DFT results

Compound & Space group & Functional & Remark & Pugh ratio (K/G) & Longitudinal sound velocity [km/s] & Shear wave velocity [km/s] & Average speed of sound [km/s] & Debye temperature [K] & Minimal lattice thermal conductivity (k$_{min}$) [W m⁻¹ K⁻¹] \\
\hline
monoclinic Co1 K2 O2 & P2$_{1}$/c & r²SCAN+U & - & 2.56 & 4.26 & 2.16 & 2.42 & 270 & 0.67 \\
cubic Ag1 Li2 Sn1 & Fm-3m & r²SCAN & metallic, and in good metals electrons carry most of the heat & 2.43 & 3.48 & 1.79 & 2.01 & 232 & 0.59 \\
hexagonal B2 Np1 & P6/mmm & r²SCAN & metallic, and in good metals electrons carry most of the heat & 0.95 & 5.56 & 3.68 & 4.02 & 529 & 1.4 \\
La3MnGaS7 & P63 & r²SCAN & - & 1.99 & 4.67 & 2.56 & 2.86 & 299 & 0.67 \\
NdOF & Pnma & r²SCAN & - & 2.70 & 5.21 & 2.60 & 2.91 & 361 & 1.0 \\
tetragonal Ba1 Cu1 Ga6 & P4/mmm & r²SCAN & metallic, and in good metals electrons carry most of the heat & 1.63 & 4.26 & 2.47 & 2.74 & 302 & 0.70 \\
pseudobrookite Sc$_{2}$TiO$_{5}$ & - & r²SCAN & - & 2.53 & 8.61 & 4.39 & 4.91 & 631 & 1.8 \\
cubic Ba8 O18 Pt4 Sc3 & Pm-3m & r²SCAN & metallic, and in good metals electrons carry most of the heat & 2.06 & 5.18 & 2.81 & 3.13 & 366 & 0.92 \\
triclinic Mo3 Ti1 V3 & P-1 & r²SCAN & metallic, and in good metals electrons carry most of the heat & 3.12 & 5.90 & 2.80 & 3.15 & 382 & 1.1 \\
triclinic K6 O5 Pb2 & P-1 & r²SCAN & - & 1.77 & 3.31 & 1.88 & 2.09 & 219 & 0.49 \\
trigonal Ir1 Mn1 O6 Sr1 & P312 & r²SCAN+U & - & 2.29 & 5.35 & 2.81 & 3.15 & 395 & 1.1 \\
cubic Ag1 Al1 Au1 Cu1 & F-43m & r²SCAN & metallic, and in good metals electrons carry most of the heat & 4.59 & 4.06 & 1.67 & 1.89 & 228 & 0.68 \\
La3SbO3 & C2/m & r²SCAN & - & 2.41 & 4.62 & 2.39 & 2.67 & 283 & 0.66 \\
KMo5O13 & P21 & r²SCAN+U & - & 2.16 & 6.32 & 3.38 & 3.78 & 475 & 1.3 \\
tetragonal Ge2 Ho1 Ni2 & I4/mmm & r²SCAN & metallic, and in good metals electrons carry most of the heat & 2.45 & 4.76 & 2.45 & 2.74 & 326 & 0.86 \\
rhombohedral Cr3 Cu2 Hf1 Se8 & R-3m & r²SCAN & metallic, and in good metals electrons carry most of the heat & 2.61 & 4.36 & 2.19 & 2.46 & 266 & 0.64 \\
monoclinic ordered Ba$_{0.5}$Ca$_{0.5}$Te & C2/m & r²SCAN+rVV10 & - & 1.67 & 3.65 & 2.11 & 2.34 & 208 & 0.39 \\
SrScPd2Al4 & Amm2 & r²SCAN & metallic, and in good metals electrons carry most of the heat & 1.94 & 5.01 & 2.77 & 3.08 & 342 & 0.81 \\
orthorhombic Ni5 Rh1 Zn6 & Cmmm & r²SCAN & metallic, and in good metals electrons carry most of the heat & 3.81 & 5.06 & 2.23 & 2.52 & 328 & 1.0 \\
Y2Sn3Sb & I41/amd & r²SCAN & metallic, and in good metals electrons carry most of the heat & 1.66 & 4.05 & 2.34 & 2.60 & 259 & 0.54 \\
tetragonal Au1 Ca2 Cu3 Ga4 & P-4m2 & r²SCAN & metallic, and in good metals electrons carry most of the heat & 2.65 & 4.19 & 2.10 & 2.36 & 268 & 0.68 \\
orthorhombic Cu1 La1 Si3 Sr1 & Fmmm & r²SCAN & metallic, and in good metals electrons carry most of the heat & 1.32 & 5.83 & 3.58 & 3.95 & 420 & 0.92 \\
KMnAs & P4/nmm & r²SCAN+rVV10 & - & 1.52 & 3.98 & 2.36 & 2.61 & 269 & 0.58 \\
hexagonal B8 Ir6 Ta7 & P6/m & r²SCAN & metallic, and in good metals electrons carry most of the heat & 2.22 & 5.57 & 2.95 & 3.30 & 431 & 1.2 \\
monoclinic Ag1 Ba3 O1 & C2/m & r²SCAN+rVV10 & metallic, and in good metals electrons carry most of the heat & 3.73 & 2.28 & 1.02 & 1.15 & 102 & 0.21 \\
BiNbSe2 & R-3m & r²SCAN & metallic, and in good metals electrons carry most of the heat & 3.87 & 3.39 & 1.48 & 1.68 & 172 & 0.42 \\
monoclinic Mn1 Ni4 V1 & C2/m & r²SCAN & metallic, and in good metals electrons carry most of the heat & 2.07 & 5.96 & 3.23 & 3.60 & 479 & 1.4 \\
orthorhombic Ga5 Ti3 & Pmmm & r²SCAN & metallic, and in good metals electrons carry most of the heat & 1.54 & 5.76 & 3.39 & 3.76 & 450 & 1.1 \\
Ca2BiMnO6 & Cmc21 & r²SCAN+U & - & 2.19 & 4.79 & 2.55 & 2.85 & 348 & 0.93 \\
tetragonal Ba4 In3 Zn1 & P4/mmm & r²SCAN & metallic, and in good metals electrons carry most of the heat & 1.60 & 2.89 & 1.69 & 1.87 & 166 & 0.31 \\
cubic Ga2 Ni6 Sc3 & Im-3m & r²SCAN & metallic, and in good metals electrons carry most of the heat & 1.74 & 5.72 & 3.27 & 3.63 & 447 & 1.2 \\
Mg4ZrN4 & P-1 & r²SCAN & - & 2.00 & 7.32 & 4.01 & 4.47 & 569 & 1.6 \\